{"compound": "La4PtIn", "space_group": "F-43m", "method": "DFT (r2SCAN)", "hull distance [meV/atom]": 13, "cohesive energy [eV per atom]": 4.67, "density of states at the Fermi level [per eV per atom]": 0.96, "γ_bare [mJ/(mol K²)]": 13.56, "ρ [g/cm^3]": 7.64, "energy of formation including the spin-orbit interaction [eV per atom]": -0.693}